formula, symmetry, theory, result
4H-zinc sulphide, -, r2SCAN, cell volume V 156.6 Å³; number of formula units Z 4
SrHfV2O8, C2/m, r2SCAN, cell volume 367.7 Å³; number of atoms in the cell 24
Ga3AlO6, R3, MACE-MPA-0 (machine-learned potential), cell volume (hexagonal axes) 289.0 Å³; number of formula units Z 3
MgZn4S3Te2, Cm, HISS+SOC, cell volume V (20 atoms) 470.5 Å³